First-principles data

DFT (r2SCAN) gives Cs2SrF4 [Pbam] a volume of the conventional unit cell of 334.5 Å³ and a number of atoms in the cell of 14.

HSE12s gives Mn3Co4Ru2Bi3 [Imm2] (remark: doubtful) a volume of the conventional unit cell of 402.7 Å³, a number of atoms in the cell of 24 and a volume per atom of 16.78 Å³.

DFT-PBEsol predicts that cementite-type Fe3B has a volume of the conventional unit cell of 148.2 Å³ and a number of atoms in the cell of 16.

DFT (r2SCAN) predicts that Sn2Ge3S2Se3 [R3m] has a volume of the conventional unit cell (hexagonal axes, 30 atoms) of 737.5 Å³.

MACE-MPA-0+D3(BJ) (machine-learned potential) predicts that Y3GaO6 [R3] has a volume of the conventional unit cell (hexagonal axes) of 399.0 Å³ and a number of formula units Z of 3.

DFT (r2SCAN) predicts that Li3IO4 [Pmn21] has a volume of the conventional unit cell (16 atoms) of 197.8 Å³.

DFT-PBEsol gives Y3ScAg2 [P4/mmm] a volume of the conventional unit cell of 147.0 Å³ and a number of atoms in the cell of 6.

DFT-PBEsol predicts that InNbO4 [P2/c] has a volume of the conventional unit cell (Z = 2) of 144.7 Å³.

DFT (r2SCAN) predicts that MgTaIrPt [Cm] has a volume of the conventional unit cell of 393.4 Å³ and a number of formula units Z of 6.

r2SCAN+rVV10 gives Y3CI4 [P21/m] a volume of the conventional unit cell of 490.1 Å³ and a number of formula units Z of 2.

DFT (r2SCAN) gives HfZrAg [I4mm] a volume of the conventional unit cell of 124.9 Å³ and a number of formula units Z of 2.

r2SCAN+rVV10 gives Ba8AuBi5 [I-4] a volume of the conventional unit cell (Z = 2) of 1170 Å³ and a volume per atom of 41.77 Å³.